{"formula": "Fe4CoBe20Al5", "sg": "I-4", "xc": "DFT (PBEsol)", "conventional cell volume [Å³]": 526.2, "number of formula units Z": 2}
{"formula": "B3 C1 Zr4", "sg": "Pm-3m", "xc": "r2SCAN-L", "conventional cell volume [Å³]": 114.3, "number of formula units Z": 1}
{"formula": "cubic Li3Sb", "xc": "r2SCAN meta-GGA", "conventional cell volume [Å³]": 280.5, "number of formula units Z": 4}
{"formula": "Rb3 Se4 U1", "sg": "P2/c", "xc": "r2SCAN+rVV10", "unit cell volume (Z = 2) [Å³]": 554.6}
{"formula": "Ni1 Se2", "sg": "R-3m", "xc": "rVV10", "unit cell volume (hexagonal axes, 9 atoms) [Å³]": 187.1}
{"formula": "Cr3 Ga1 Nb2", "sg": "R-3m", "xc": "r2SCAN meta-GGA", "cell volume V (hexagonal axes, 18 atoms) [Å³]": 252.2, "volume per atom [Å³]": 14.01}
{"formula": "Be1 Hg4 Se5", "sg": "I-4", "xc": "r2SCAN+rVV10", "unit cell volume (Z = 2) [Å³]": 520.2}
{"formula": "Hf7 Zr3", "sg": "Immm", "xc": "r2SCAN meta-GGA", "unit cell volume [Å³]": 449.6, "number of formula units Z": 2}
{"formula": "Ba1 Fe1 P2 Rh1", "sg": "I-4m2", "xc": "r2SCAN meta-GGA", "unit-cell volume [Å³]": 189.1, "number of atoms in the cell": 10, "volume per atom [Å³]": 18.91}
{"formula": "beta-LiPb", "sg": "Pm-3m", "xc": "PBE+D3", "conventional cell volume [Å³]": 44.96, "number of atoms in the cell": 2}
{"formula": "Fe1 N1 Ti1", "sg": "P4/nmm", "xc": "r2SCAN meta-GGA", "unit cell volume [Å³]": 63.18, "number of formula units Z": 2}
{"formula": "Ag3 Ba3 Sr2", "sg": "Cmcm", "xc": "r2SCAN meta-GGA", "volume of the unit cell (Z = 4) [Å³]": 1283}
{"formula": "Cu2 Hg3 S4", "sg": "P-1", "xc": "r2SCAN+rVV10", "unit cell volume (9 atoms) [Å³]": 182.6}
{"formula": "Ca2 Mg1 Sn1 Te4", "sg": "R-3m", "xc": "r2SCAN+rVV10", "volume of the conventional unit cell (hexagonal axes, 24 atoms) [Å³]": 734.4}
{"formula": "Ni2 Zr1", "sg": "Fd-3m", "xc": "DFT (PBE)", "unit cell volume (24 atoms) [Å³]": 337.6}
{"formula": "Au2 Ta1 Zn1", "sg": "P4/mmm", "xc": "r2SCAN meta-GGA", "unit cell volume (4 atoms) [Å³]": 65.92}